Simulation summary

## orthorhombic Dy$_{2}$VSe$_{5}$ in Pbam, #55
DFT (PBE) results
cell volume (Z = 2): 360.3 Å³